| compound | space group | case | method | remark | result |
|---|---|---|---|---|---|
| β-Si$_{3}$N$_{4}$ | - | Ge$_\text{Si}$-P$_\text{Si}$ pair | r²SCAN | Ge_Si–P_Si(-3) has rearranged away from the named sites; some electrons of Ge_Si–P_Si(-3) may be the host's own | transition level above valence band (-1/-3) 4.36 eV |
| MgSO$_{4}$·H$_{2}$O | C2/c | C$_\text{O}$, on the 8f position with (x, y, z) = (0.03, 0.3, 0.1) | r²SCAN with HSE06 band edges | - | transition level above valence band (-1/-2) 5.45 eV; transition level below conduction band (-1/-2) 2.22 eV |
| KLi2AsSe4 | I-42m | F on Se's site | r²SCAN+rVV10 with HSE06 band edges | - | transition level above valence band (0/-1) 1.11 eV; transition level below conduction band (0/-1) 0.68 eV |
| Sr2(NO3)(OH)3 | P-62m | F on O's site | HSE | - | transition level above valence band (+1/0) 1.22 eV; transition level below conduction band (+1/0) 3.52 eV; transition level above valence band (0/-1) 1.92 eV; transition level below conduction band (0/-1) 2.83 eV |
| B-Ta$_{2}$O$_{5}$ | C2/c | Ag$_\text{i}$ | r²SCAN with HSE06 band edges | further charges may be stable | transition level above valence band (+3/+2) 1.15 eV; transition level below conduction band (+3/+2) 3.55 eV; transition level above valence band (+2/+1) 1.40 eV; transition level below conduction band (+2/+1) 3.30 eV; transition level above valence band (+1/0) 4.66 eV; transition level below conduction band (+1/0) 0.03 eV |
| Rb$_{2}$YScTe$_{4}$ | P2/m | Zr$_\text{Y}$ | HSE | - | transition level above valence band (+1/0) 1.22 eV; transition level below conduction band (+1/0) 0.54 eV |
| Zn$_{4}$TeSe$_{3}$ | P$\bar{4}$3m | Va$_\text{Zn}$ | r²SCAN+rVV10 with HSE06 band edges | further charges may be stable | transition level above valence band (-1/-2) 0.93 eV; transition level below conduction band (-1/-2) 1.20 eV |
| InSbO$_{4}$ | P2$_{1}$/c | W$_\text{Sb}$ | r²SCAN with HSE06 band edges | further charges may be stable | transition level above valence band (+1/0) 2.71 eV; transition level below conduction band (+1/0) 0.02 eV |